Ta-Pt-Ni compound TaPt$_2$Ni [I$\bar{4}$m2, no. 119]; HSE06; energy of formation: -0.7 eV/atom